At the HSE06 hybrid DFT level, I-42d ZnSnP2(110) on P-4m2 InGaP2(100) [zincblende (110)] (remark: not checked against measurements) shows a valence-band edge of the film above that of the substrate of 0.04 eV and a conduction-band edge of the film above that of the substrate of -0.03 eV.
At the r2SCAN+rVV10 with HSE06 band edges level, P63/mmc MoSe2 (0001) covered by P-4m2 AlGaAs2 (112) [zincblende (110)] shows a valence-band edge of the film above that of the substrate of -0.18 eV and a conduction-band edge of the film above that of the substrate of 0.17 eV.
At the r2SCAN+rVV10 with HSE06 band edges level, Pmn21 Cu3PSe4(010) on P63mc ZnS(10-10) [4H polytype] shows a valence-band edge of the film above that of the substrate of 1.37 eV and a conduction-band edge of the film above that of the substrate of -1.00 eV.
According to r2SCAN+rVV10 with HSE06 band edges, P-3m1 CaMg2Sb2 (0001) covered by I4/mmm Ba4As2O (101) has a valence-band edge of the film above that of the substrate of 0.000155 eV and a conduction-band edge of the film above that of the substrate of -0.0416 eV.
According to r2SCAN+rVV10 with HSE06 band edges, P4/nmm PrOBr(001) on P-43m Cu3TaTe4(100) (remark: 4f levels left out) has a valence-band edge of the film above that of the substrate of -2.75 eV and a conduction-band edge of the film above that of the substrate of 1.00 eV.
At the r2SCAN+rVV10 with HSE06 band edges level, I-42d AgGaS2 (110) covered by I-42d MgGeP2 (110) (remark: not checked against measurements) shows a valence-band edge of the film above that of the substrate of 0.41 eV and a conduction-band edge of the film above that of the substrate of 0.23 eV.
At the r2SCAN+rVV10 with HSE06 band edges level, P4/nmm WO3 (001) covered by Cmc21 Rb2S3 (010) shows a valence-band edge of the film above that of the substrate of 1.37 eV and a conduction-band edge of the film above that of the substrate of 2.10 eV.
At the r2SCAN+rVV10 with HSE06 band edges level, I41/a CaWO4(001) on I4/mcm Ba3SiO5(001) shows a valence-band edge of the film above that of the substrate of -2.85 eV and a conduction-band edge of the film above that of the substrate of -2.21 eV.
At the r2SCAN+rVV10 with HSE06 band edges level, F-43m TiCoSb (110) covered by Fm-3m K2SiF6 (110) shows a valence-band edge of the film above that of the substrate of -7.95 eV and a conduction-band edge of the film above that of the substrate of 0.854 eV.
At the r2SCAN+rVV10 with HSE06 band edges level, Fm-3m Na2O(111) on Fm-3m ThO2(111) shows a valence-band edge of the film above that of the substrate of 0.390 eV and a conduction-band edge of the film above that of the substrate of -2.05 eV.
At the r2SCAN+rVV10 with HSE06 band edges level, Pnma Sb2S3 (100) covered by Fm-3m RbCl (110) shows a valence-band edge of the film above that of the substrate of -1.75 eV and a conduction-band edge of the film above that of the substrate of 2.76 eV.
At the r2SCAN+rVV10 with HSE06 band edges level, Pnma GeSe (001) covered by Fm-3m BaF2 (111) shows a valence-band edge of the film above that of the substrate of -4.24 eV and a conduction-band edge of the film above that of the substrate of 3.27 eV.
At the HSE06 hybrid DFT level, F-43m ZnS (110) covered by F-43m CuCl (110) (remark: not checked against measurements) shows a valence-band edge of the film above that of the substrate of 1.04 eV and a conduction-band edge of the film above that of the substrate of -0.01 eV.
At the r2SCAN+rVV10 with HSE06 band edges level, P-4m2 AlGaAs2 (112) [zincblende (110)] covered by P-4m2 Ga2AsP (112) [zincblende (110)], fit 3 (remark: not checked against measurements) shows a valence-band edge of the film above that of the substrate of 0.08 eV and a conduction-band edge of the film above that of the substrate of 0.09 eV.
According to r2SCAN+rVV10 with HSE06 band edges, Fm-3m MgO(100) on Fm-3m PbS(100) has a valence-band edge of the film above that of the substrate of -1.81 eV and a conduction-band edge of the film above that of the substrate of 4.44 eV.
According to r2SCAN+rVV10 with HSE06 band edges, Pmn21 Cu2CdSiS4 (110) covered by P4/mbm RbAlF4 (100) has a valence-band edge of the film above that of the substrate of -4.50 eV and a conduction-band edge of the film above that of the substrate of 2.80 eV.
At the r2SCAN+rVV10 with HSE06 band edges level, P21/c Ba2TiO4 (10-1) covered by Cmc21 K2Se3 (100) shows a valence-band edge of the film above that of the substrate of 1.87 eV and a conduction-band edge of the film above that of the substrate of -2.41 eV.
According to HSE06 hybrid DFT, I-42d CuAlTe2 (110) covered by P-4m2 InGaAs2 (112) [zincblende (110)], fit 2 (remark: not checked against measurements) has a valence-band edge of the film above that of the substrate of -0.02 eV and a conduction-band edge of the film above that of the substrate of -1.54 eV.
At the r2SCAN+rVV10 with HSE06 band edges level, I-42d CuInSe2 (110) covered by I-42d MgGeAs2 (110) shows a valence-band edge of the film above that of the substrate of 0.0722 eV and a conduction-band edge of the film above that of the substrate of 0.844 eV.
At the r2SCAN+rVV10 with HSE06 band edges level, Immm CsO (010) covered by F-43m ZnTe (111)B shows a valence-band edge of the film above that of the substrate of -0.532 eV and a conduction-band edge of the film above that of the substrate of -1.73 eV.
At the r2SCAN+rVV10 with HSE06 band edges level, R-3c CaCO3 (10-14) covered by Pnma NdBO3 (100) (remark: 4f levels left out) shows a valence-band edge of the film above that of the substrate of 0.41 eV and a conduction-band edge of the film above that of the substrate of -0.30 eV.
At the r2SCAN+rVV10 with HSE06 band edges level, Pnma K2SO4 (010) covered by P2/c ScTaO4 (110) shows a valence-band edge of the film above that of the substrate of 0.214 eV and a conduction-band edge of the film above that of the substrate of -1.58 eV.
At the r2SCAN+rVV10 with HSE06 band edges level, I-42d ZnCN2(110) on P-4m2 AlInAs2(100) [zincblende (110)] shows a valence-band edge of the film above that of the substrate of -1.85 eV and a conduction-band edge of the film above that of the substrate of 1.67 eV.
At the r2SCAN+rVV10 with HSE06 band edges level, F-43m InP (110) covered by I-42d SiO2 (100) shows a valence-band edge of the film above that of the substrate of -3.90 eV and a conduction-band edge of the film above that of the substrate of 2.55 eV.